Simulation summary

CdZn2BiSb [P-3m1], -0.5% biaxial strain parallel to (0001) / GGA-PBEsol / density of states within about 0.2 eV of the Fermi energy: 0.342 states/eV per atom / energy difference ΔE with respect to the unstrained lattice: 0.454 meV/atom / direction-averaged in-plane stress σ_ip (positive for tension): -0.478 GPa
Sc6RhZn5 [Cmmm] / r²SCAN / heat of formation: -0.5 eV per atom
MoPt2Au2 [P-3m1], ε_[1-100] = -1%, uniaxial / PBEsol+DMFT / largest screened d-shell local moment in the paramagnetic phase: 0.193 μ_B / largest instantaneous d-electron local moment: 1.780 μ_B / QP mass enhancement: 1.067
NbV5Mn6 [Cmmm] / r²SCAN + SOC / Nb orbital moment for magnetization along the b axis: -0.022 μ_B / m_orb(Nb) for M ∥ c: -0.021 μ_B
I-Cu2WS4 [I-42m], Co on Cu's site / r²SCAN+rVV10 with HSE06 band edges (remark: further charges may be stable) / number of unpaired spins in charge state +1: 3 / number of unpaired spins in charge state 0: 2 / number of unpaired spins in charge state -1: 1
CsCuRhF6 [Imma] / r²SCAN / calculated band gap: 0.8 eV
SrZrN2 [R-3m] / HSE06 + SOC / undoped electrical conductivity over relaxation time along the a axis at 600 K: 0.00011 ×10¹⁸ per Ω m s / undoped electrical conductivity over relaxation time along the a axis at 900 K: 0.0087 ×10¹⁸ per Ω m s / intrinsic σ/τ along c at 600 K: 8.7e-05 ×10¹⁸ per Ω m s / intrinsic σ/τ along c at 900 K: 0.0073 ×10¹⁸ per Ω m s
Eu2Ta2O7Cl2 [C2/m] / r²SCAN / conduction-band density-of-states effective mass: 12 m_e / effective density of states in the conduction band at 300 K: 1e+21 cm⁻³ / energy offset of the next same-spin conduction band: 0.01 eV / absolute energy difference between the majority- and minority-spin conduction band edges: 3.05 eV / valence-band hole effective mass: 4.2 m_e / hole density-of-states effective mass: 5.6 m_e